First-principles data

Within PET-OMat-S (machine-learned potential), TiV2Ge2 [P4/mbm] is found to have a cell volume of 148.2 Å³, a number of atoms in the cell of 10 and a volume per atom of 14.82 Å³.
SiSeS [I2<sub>1</sub>2<sub>1</sub>2<sub>1</sub>] was studied in PBEsol+D3, where its cell volume (Z = 4) equals 272.8 Å³.